Calculated properties

1. cubic magnesium oxide (Fm-3m): HSE06 hybrid DFT cell volume V (8 atoms) 74.04 Å³
2. cubic potassium indium chloride (K3InCl6) (Fm-3m): PET-MAD-S 1.6 (machine-learned potential) cell volume V 1268 Å³, number of formula units Z 4
3. SnGeBi2Sb2S8 (P2): DFT (PBE) cell volume V 363.0 Å³, number of atoms in the cell 14
4. cubic perovskite potassium cadmium fluoride: r2SCAN meta-GGA cell volume V 84.35 Å³, number of formula units Z 1, volume per atom 16.87 Å³
5. monoclinic N2O3Sc4 (C2/m): MACE-MPA-0 (machine-learned potential) cell volume V 224.5 Å³, number of formula units Z 2, volume per atom 12.47 Å³
6. tetragonal platinum(II) sulfide (P42/m): r2SCAN+rVV10 cell volume V 272.3 Å³, number of formula units Z 8
7. zinc-blende aluminum arsenide: SCAN+rVV10 cell volume V (8 atoms) 181.8 Å³
8. Rh3Pt3Au2Zn4 (I4/mmm): r2SCAN+SOC cell volume V (Z = 2) 346.6 Å³, volume per atom 14.44 Å³
9. monoclinic ordered InSe0.25S0.75 (Cm): PBEsol+D3(BJ) cell volume V (16 atoms) 408.6 Å³, volume per atom 25.54 Å³
10. Cu2CdSiS4 (I-42m): HSE06 hybrid DFT cell volume V (16 atoms) 310.8 Å³
11. orthorhombic cesium metavanadate (Pbcm): DFT (PBE) cell volume V (Z = 4) 457.6 Å³
12. orthorhombic GePd2Pt2Si (Pmmm): SCAN cell volume V (6 atoms) 93.45 Å³, volume per atom 15.57 Å³
13. trigonal As4S4Se2Ti3 (P-3m1): r2SCAN meta-GGA cell volume V (13 atoms) 292.8 Å³
14. hexagonal Ni-Pd-Bi compound NiPd2Bi2 (P-6m2): r2SCAN meta-GGA cell volume V 96.95 Å³, number of atoms in the cell 5, volume per atom 19.39 Å³
15. Zn2(BO3)(OH) (P21): r2SCAN meta-GGA cell volume V 188.0 Å³, number of atoms in the cell 16
16. monoclinic ordered Sb2S1.5Te1.5 (Cm): SevenNet-l3i5 (machine-learned potential) cell volume V (20 atoms) 632.7 Å³, volume per atom 31.64 Å³
17. orthorhombic gallium aluminum arsenide (Ga3AlAs4) (Pmm2): GFN1-xTB (tight binding) cell volume V 187.2 Å³, number of formula units Z 1
18. Sn2S3Se (Imm2): PET-OMAD-S (machine-learned potential) cell volume V (24 atoms) 568.6 Å³
19. CoIr (P-3m1): MACE-MPA-0 (machine-learned potential) cell volume V (Z = 4) 104.5 Å³
20. ilmenite-type magnesium metagermanate (R-3): r2SCAN+D3(BJ) cell volume V (hexagonal axes, 30 atoms) 288.0 Å³
21. hexagonal SbSc2Te (P63/mmc): r2SCAN+rVV10 cell volume V (Z = 2) 201.9 Å³, volume per atom 25.24 Å³
22. trigonal ordered HgS0.5Se0.5 (P3m1): PET-OMAD-S (machine-learned potential) cell volume V (4 atoms) 108.1 Å³
23. Sr2SnGeO6 (C2/m): DFT (PBEsol) cell volume V (20 atoms) 242.9 Å³, volume per atom 12.15 Å³
24. monoclinic neodymium iron boride (Nd7Fe4B9) (C2/m): DFT (PBE) cell volume V 719.2 Å³, number of atoms in the cell 40
25. tetragonal ordered Mg0.5Cd0.5Se (P4/mmm): DFT (PBEsol) cell volume V 85.72 Å³, number of atoms in the cell 4, volume per atom 21.43 Å³
26. hexagonal cobalt magnesium germanide (Co4MgGe) (P-6m2): SevenNet-l3i5 (machine-learned potential) cell volume V 72.24 Å³, number of formula units Z 1
27. hexagonal Hf-Ni compound HfNi3 (P63/mmc): SevenNet-0 (machine-learned potential) cell volume V (Z = 2) 102.9 Å³
28. triclinic C4H14N2O7S2Zn (P-1): r2SCAN+rVV10 cell volume V 517.8 Å³, number of formula units Z 2
29. orthorhombic Ba4HI2Lu3O7 (Cmcm): r2SCAN meta-GGA cell volume V (Z = 4) 1423 Å³
30. tetragonal lanthanum rhodium copper arsenide (La2Rh3CuAs4) (P-4m2): r2SCAN meta-GGA cell volume V (10 atoms) 186.5 Å³
31. orthorhombic Hg3In2Mg3TlY3 (Imm2): DFT (PBEsol) cell volume V (24 atoms) 554.0 Å³
32. monoclinic magnesium aluminum germanide (Mg16Al12Ge) (Cm): r2SCAN meta-GGA cell volume V 1136 Å³, number of formula units Z 2